DFT results

compound; symmetry; functional; result
Ru₆Ga₅Ge; No. 65; r²SCAN; "energy above hull (E_hull) 0.0 meV per atom; energy of cohesion 4.98 eV/atom; total density of states (TDOS) at EF 0.79 per eV per atom; Sommerfeld parameter γ from the bare DOS at EF 22.3 mJ/(mol K²); density ρ 10.55 g/cm³"
Sc₃PtAl₃Si₂; No. 189; r²SCAN; "energy above hull (E_hull) 0.0 meV per atom; energy of cohesion 5.14 eV/atom; total density of states (TDOS) at EF 0.41 per eV per atom; Sommerfeld parameter γ from the bare DOS at EF 8.64 mJ/(mol K²); density ρ 5.04 g/cm³; formation energy with SOC -0.928 eV/atom"